Calculated properties

CsCl-type CaPd was studied in HSE12, where its calculated band-gap energy equals 0.00 eV.

Within r²SCANh, Cu24P8TeSe16S15 (No. 1) is found to have a calculated band-gap energy of 1.54 eV.